Calculated properties

MS1 predicts that SnGe2Si5 in P3m1 has a unit cell volume of 178.8 Å³ and a number of atoms in the cell of 8. DFT (PBEsol) predicts that Al3Se2S in Immm has a cell volume V (12 atoms) of 225.6 Å³. DFT (r2SCAN) predicts that Mg2AgAuIn2Te6 in P1 has a unit cell volume (Z = 1) of 404.8 Å³. DFT (PBEsol) gives Ga2SnO4 in Ama2 a cell volume (28 atoms) of 414.4 Å³ and a volume per atom of 14.80 Å³. DFT (PBEsol) gives TiO2 in P63/mmc a unit cell volume of 289.9 Å³ and a number of formula units Z of 4. Stillinger-Weber (force field) gives HgZn2Te3 in P3m1 a volume of the unit cell (Z = 1) of 180.2 Å³. DFT (r2SCAN) gives CaRhPtSi2 in I-4m2 a cell volume V (10 atoms) of 168.3 Å³. hybrid DFT (HSE06) gives Sc2CuSi2 in P4/mbm a unit cell volume of 166.8 Å³ and a number of atoms in the cell of 10. DFT (PBE) predicts that Lu2Co5RuB4 in Cmmm has a cell volume V of 266.8 Å³ and a number of atoms in the cell of 24. r²SCAN+rVV10 gives La6TeI10 in P-1 a unit cell volume (Z = 1) of 704.1 Å³. rev-vdW-DF2 gives WSe3 in P4/mbm a volume of the conventional unit cell (Z = 4) of 557.0 Å³ and a volume per atom of 34.81 Å³. DFT (PBEsol) gives AmI3 in P6_3/m a unit cell volume of 289.1 Å³ and a number of formula units Z of 2. SOGGA gives RbAgAlF6 in C2 a unit-cell volume of 304.0 Å³ and a number of atoms in the cell of 18. PET-OMat-S (machine-learned potential) predicts that MgCdHgSnO4 in Cm has a unit-cell volume (Z = 2) of 251.2 Å³. MACE-MPA-0 (machine-learned potential) gives PtMn in P4/mmm (remark: doubtful: it relaxed to a cell whose proportions differ from the given one's by over 8%) a unit cell volume of 30.02 Å³ and a number of formula units Z of 1. MACE-MPA-0 (machine-learned potential) predicts that WVSe4 in Cmmm has a volume of the unit cell (Z = 2) of 260.4 Å³ and a volume per atom of 21.70 Å³.